First-principles data

C12H12CdN4O5S (P-1) by r2SCAN+rVV10 => C24 4.3 GPa, C25 -0.5 GPa, C26 -12.1 GPa, C34 -0.4 GPa, C35 2.1 GPa, C36 1.4 GPa